{"compound": "CuGaS2", "space_group": "P4/mmm", "method": "GGA-PBE", "volume of the unit cell [Å³]": 64.75, "number of formula units Z": 1, "volume per atom [Å³]": 16.19}
{"compound": "Al2HgTe4", "space_group": "Cmce", "method": "r2SCAN+rVV10", "volume of the unit cell [Å³]": 941.4, "number of formula units Z": 4}
{"compound": "PtCo5MoTa", "space_group": "C2", "method": "GGA-PBEsol", "volume of the unit cell [Å³]": 578.1, "number of formula units Z": 6}
{"compound": "IrTmO4", "space_group": "P2/c", "method": "r²SCAN", "volume of the unit cell (Z = 2) [Å³]": 145.7}
{"compound": "Pu2ScNa3Se6", "space_group": "C2/m", "method": "r2SCAN+rVV10", "volume of the unit cell [Å³]": 603.6, "number of formula units Z": 2}
{"compound": "strontium hexafluorotitanate (SrTiF6)", "space_group": "Fm-3m", "method": "r²SCAN", "volume of the unit cell [Å³]": 629.9, "number of formula units Z": 4, "volume per atom [Å³]": 19.68}
{"compound": "Ba3As2O", "space_group": "Pbam", "method": "r2SCAN+rVV10", "volume of the unit cell (Z = 4) [Å³]": 687.1}
{"compound": "SnAlAu4", "space_group": "C2/m", "method": "r²SCAN", "volume of the unit cell [Å³]": 221.6, "number of formula units Z": 2}